compound, space group, functional, remark, result
WFe3, Pm-3m, DFT (PBEsol), -, unit cell volume 45.50 Å³; number of atoms in the cell 4
Pb2GeS3, Amm2, DFT (PBEsol), -, unit cell volume 550.0 Å³; number of atoms in the cell 24
Ga4PNAs2, Pm, PET-MAD-S 1.6 (machine-learned potential), -, unit cell volume 152.2 Å³; number of formula units Z 1
Sn2S, P63/mmc, hybrid DFT (HSE06), -, unit cell volume (6 atoms) 145.1 Å³; volume per atom 24.18 Å³
CsNiF4, Pmma, r2SCAN+U, -, unit cell volume 184.9 Å³; number of atoms in the cell 12
molybdenum(III) oxide, R-3c, HSEsol+SOC, -, unit cell volume (hexagonal axes) 301.5 Å³; number of atoms in the cell 30
ordered InP0.8Sb0.2, Imm2, DFT (r2SCAN), -, unit cell volume 548.5 Å³; number of atoms in the cell 20
HgCd3Se4, R3m, DFT (PBEsol), -, unit cell volume (hexagonal axes) 682.7 Å³; number of formula units Z 3
Hf2NbN2, R-3m, optB86b-vdW, -, "unit cell volume (hexagonal axes, Z = 3) 200.9 Å³"
Co2Ni2SnSi, Pmc21, DFT (PBEsol), -, unit cell volume 143.3 Å³; number of atoms in the cell 12
delafossite EuCuO2, -, PET-OMat-S (machine-learned potential), -, "unit cell volume (hexagonal axes, Z = 3) 203.4 Å³"
La2Sc2In2O, I4/mmm, SevenNet-l3i5 (machine-learned potential), -, unit cell volume (Z = 2) 348.0 Å³
YPaO4, I41/amd, DFT (r2SCAN), -, unit cell volume 308.6 Å³; number of formula units Z 4; volume per atom 12.86 Å³
LaCo11Al2, I-42m, DFT (r2SCAN), -, unit cell volume (Z = 4) 728.0 Å³; volume per atom 13.00 Å³
B2 TiRu, Pm-3m, HSEsol, -, unit cell volume (2 atoms) 27.88 Å³
La4AgAuSi4, Cm, DFT (PBEsol), -, unit cell volume 466.9 Å³; number of formula units Z 2
Sb2O2Se, Immm, MACE-MPA-0 (machine-learned potential), -, unit cell volume (Z = 2) 213.3 Å³
WAlO4, Imm2, PET-MAD-S 1.6 (machine-learned potential), -, unit cell volume (48 atoms) 483.5 Å³; volume per atom 10.07 Å³
ordered Hf0.25Ti0.75, P4/mmm, hybrid DFT (HSE06), -, unit cell volume 74.99 Å³; number of atoms in the cell 4; volume per atom 18.75 Å³
W6ZnSiSe6, P-6, GFN1-xTB (tight binding), -, unit cell volume 278.8 Å³; number of atoms in the cell 14
brownmillerite Sr2In2O5, Ima2, DFT (PBE), -, unit cell volume (36 atoms) 581.3 Å³
RbSrBr2I, P4/mmm, DFT (PBE), doubtful, unit cell volume 232.7 Å³; number of atoms in the cell 5
Fe7Si2O12, C2/c, HISS, -, unit cell volume 853.6 Å³; number of formula units Z 4; volume per atom 10.16 Å³
Li2TaNbO6, Amm2, AM05, -, unit cell volume (20 atoms) 285.1 Å³
WRh3, Pmmn, DFT (r2SCAN), -, unit cell volume (8 atoms) 112.6 Å³; volume per atom 14.07 Å³
PbIn6Hf(BO3)8, R-3, DFT (r2SCAN), -, unit cell volume (hexagonal axes) 1312 Å³; number of atoms in the cell 120
Pt2MoO7, P21/c, DFT (r2SCAN), -, unit cell volume (40 atoms) 441.6 Å³; volume per atom 11.04 Å³
Ti3ZrC3, Cmcm, DFT (r2SCAN), -, unit cell volume 343.3 Å³; number of atoms in the cell 28; volume per atom 12.26 Å³
KGdTe2, R-3m, DFT (r2SCAN), -, "unit cell volume (hexagonal axes, Z = 3) 436.0 Å³; volume per atom 36.34 Å³"
RbZn4P3, R-3m, hybrid DFT (HSE06), -, "unit cell volume (hexagonal axes, Z = 3) 504.0 Å³; volume per atom 21.00 Å³"
spinel cadmium thioaluminate, -, PET-MAD-S 1.6+D3(BJ) (machine-learned potential), -, unit cell volume (Z = 8) 1076 Å³
gadolinium indate, P63/mmc, DFT (r2SCAN), -, unit cell volume (10 atoms) 145.1 Å³